DFT results

DFT-PBEsol gives MgV2O6 (space group C2/m) (remark: doubtful: this method may have relaxed the cell to another structure than the given one) a volume of the conventional unit cell (Z = 2) of 237.2 Å³.